Calculated properties

DFT (PBE) gives Ti3Ru2Al3 [Pmm2] a unit cell volume of 120.5 Å³ and a number of formula units Z of 1.
r2SCAN meta-GGA gives Rb5TaCu2P4 [P2_1/c] a unit cell volume of 1478 Å³ and a number of formula units Z of 4.
r2SCAN+rVV10 gives Li2CdSnSe4 [Pmn2_1] a unit cell volume (Z = 2) of 413.1 Å³.
DFT-LDA gives SnF3 [C2/m] a unit cell volume of 196.8 Å³ and a number of atoms in the cell of 16.
TPSSh gives AgCd2AlTe4 [I-42m] a unit cell volume of 531.8 Å³, a number of formula units Z of 2 and a volume per atom of 33.24 Å³.
DFT-LDA predicts that GeSc2Te4 [R3m] has a unit cell volume (hexagonal axes, 21 atoms) of 573.3 Å³ and a volume per atom of 27.30 Å³.
PET-OMAD-S (machine-learned potential) predicts that In2Al2AsSb3 [P-4m2] has a unit cell volume of 239.8 Å³ and a number of formula units Z of 1.
DFT-LDA gives tetradymite-type Sb2SeTe2 [R-3m] a unit cell volume (hexagonal axes) of 442.3 Å³ and a number of atoms in the cell of 15.
DFT (PBEsol) gives sphalerite-type CdSe a unit cell volume of 225.8 Å³, a number of atoms in the cell of 8 and a volume per atom of 28.23 Å³.
r2SCAN meta-GGA predicts that ThAuIn [P-62m] has a unit cell volume of 221.6 Å³ and a number of atoms in the cell of 9.
SevenNet-0 (machine-learned potential) gives CsLiSO [P3m1] a unit cell volume of 213.4 Å³ and a number of atoms in the cell of 8.
DFT (PBEsol) predicts that TlInAl2Po4 [I422] has a unit cell volume (Z = 2) of 497.3 Å³ and a volume per atom of 31.08 Å³.